| crystal | space group | case | functional | remark | result |
|---|---|---|---|---|---|
| VW6O12 | R3 | temperature: 300, grain: 50 | r²SCAN | without scattering by spins | lattice thermal conductivity in its best direction at 300 K by the Boltzmann equation in r2SCAN 20.30 W/(m K); mean lattice thermal conductivity with one isotope of each element at 300 K by the Boltzmann equation in r2SCAN 14.24 W/(m K); lattice thermal conductivity along a at 300 K by the Boltzmann equation in r2SCAN 11.13 W/(m K); lattice thermal conductivity along b at 300 K by the Boltzmann equation in r2SCAN 11.13 W/(m K); lattice thermal conductivity along c at 300 K by the Boltzmann equation in r2SCAN 20.30 W/(m K) |
| HgZnS2 | R3m | - | r²SCAN | - | lattice thermal conductivity in its best direction at 300 K by the Boltzmann equation in r2SCAN 2.00 W/(m K) |
| Cu2InAlS4 | I-4 | - | r²SCAN | - | lattice thermal conductivity in its best direction at 300 K by the Boltzmann equation in r2SCAN 6.52 W/(m K) |
| Be2CuBS4 | Pmn21 | - | r2SCAN+rVV10 | - | lattice thermal conductivity in its best direction at 300 K by the Boltzmann equation in r2SCAN 21.14 W/(m K) |
| ZnIn2Se4 | I-4 | - | r²SCAN | - | lattice thermal conductivity in its best direction at 300 K by the Boltzmann equation in r2SCAN 5.64 W/(m K) |
| Cu2Ga2Se3S | C2 | - | r2SCAN+rVV10 | - | lattice thermal conductivity in its best direction at 300 K by the Boltzmann equation in r2SCAN 8.11 W/(m K) |
| BaTl2Te2 | R-3m | temperature: 300 | r2SCAN+rVV10 | - | lattice thermal conductivity in its best direction at 300 K by the Boltzmann equation in r2SCAN 0.70 W/(m K); mean lattice thermal conductivity with one isotope of each element at 300 K by the Boltzmann equation in r2SCAN 0.68 W/(m K); share of the heat-carrying phonons' scattering that is by four-phonon collisions at 300 K by the Boltzmann equation in r2SCAN 12.0 %; free path beyond which half of the heat is carried at 300 K by the Boltzmann equation in r2SCAN 7.5 nm; lattice thermal conductivity along a at 300 K by the Boltzmann equation in r2SCAN 0.67 W/(m K); lattice thermal conductivity along b at 300 K by the Boltzmann equation in r2SCAN 0.67 W/(m K) |
| MgSrRaP2 | Cmc21 | - | r2SCAN+rVV10 | - | lattice thermal conductivity in its best direction at 300 K by the Boltzmann equation in r2SCAN 3.15 W/(m K) |
| Cs8ZnIn10 | P4/nnc | temperature: 300 | r²SCAN | - | lattice thermal conductivity in its best direction at 300 K by the Boltzmann equation in r2SCAN 0.25 W/(m K); mean lattice thermal conductivity with one isotope of each element at 300 K by the Boltzmann equation in r2SCAN 0.24 W/(m K); share of the heat-carrying phonons' scattering that is by four-phonon collisions at 300 K by the Boltzmann equation in r2SCAN 9.1 %; free path beyond which half of the heat is carried at 300 K by the Boltzmann equation in r2SCAN 18.1 nm; lattice thermal conductivity along a at 300 K by the Boltzmann equation in r2SCAN 0.25 W/(m K); lattice thermal conductivity along b at 300 K by the Boltzmann equation in r2SCAN 0.25 W/(m K) |
| Al2Nb6O11 | P-3m1 | temperature: 300, grain: 50 | r²SCAN | - | lattice thermal conductivity in its best direction at 300 K by the Boltzmann equation in r2SCAN 29.46 W/(m K); mean lattice thermal conductivity with one isotope of each element at 300 K by the Boltzmann equation in r2SCAN 25.59 W/(m K); share of the heat-carrying phonons' scattering that is by four-phonon collisions at 300 K by the Boltzmann equation in r2SCAN 1.7 %; free path beyond which half of the heat is carried at 300 K by the Boltzmann equation in r2SCAN 157.3 nm; lattice thermal conductivity along a at 300 K by the Boltzmann equation in r2SCAN 29.46 W/(m K); lattice thermal conductivity along b at 300 K by the Boltzmann equation in r2SCAN 29.46 W/(m K) |
| Ba3TeO6 | P21/c | temperature: 300 | r²SCAN | - | lattice thermal conductivity in its best direction at 300 K by the Boltzmann equation in r2SCAN 0.75 W/(m K); mean lattice thermal conductivity with one isotope of each element at 300 K by the Boltzmann equation in r2SCAN 0.67 W/(m K); share of the heat-carrying phonons' scattering that is by four-phonon collisions at 300 K by the Boltzmann equation in r2SCAN 21.0 %; free path beyond which half of the heat is carried at 300 K by the Boltzmann equation in r2SCAN 1.0 nm; lattice thermal conductivity along a at 300 K by the Boltzmann equation in r2SCAN 0.65 W/(m K); lattice thermal conductivity along b at 300 K by the Boltzmann equation in r2SCAN 0.75 W/(m K) |
| MgVS2 | R-3m | temperature: 300, grain: 20 | r2SCAN+rVV10 | without scattering by spins | lattice thermal conductivity in its best direction at 300 K by the Boltzmann equation in r2SCAN 12.43 W/(m K); mean lattice thermal conductivity with one isotope of each element at 300 K by the Boltzmann equation in r2SCAN 12.69 W/(m K); lattice thermal conductivity along a at 300 K by the Boltzmann equation in r2SCAN 12.43 W/(m K); lattice thermal conductivity along b at 300 K by the Boltzmann equation in r2SCAN 12.43 W/(m K); lattice thermal conductivity along c at 300 K by the Boltzmann equation in r2SCAN 12.27 W/(m K) |